In experiments on Sb2Se3 (Pnma), the surface electron affinity is 4.15 eV. HSE06 hybrid DFT predicts that the (100) surface of antimony selenide [No. 11] (Se-terminated, with SbSe beneath, from the bulk band edges) has a surface electron affinity of 4.53 eV.
HSE06 hybrid DFT gives the (110) surface of Sb2Te2S [No. 62] (Te-terminated, with Te, Sb and Sb beneath, from the bulk band edges) a surface electron affinity of 4.70 eV.
r2SCAN+rVV10 predicts that the (010) surface of As2Te3O11 [No. 2] (O-terminated, with Te, half a plane of O and As beneath, from the bulk band edges) has a surface electron affinity of 2.93 eV.
r2SCAN+rVV10 predicts that the (001) surface of BaAs2 [No. 7] (BaAs-terminated, with As beneath, from the bulk band edges) has a surface electron affinity of 3.55 eV.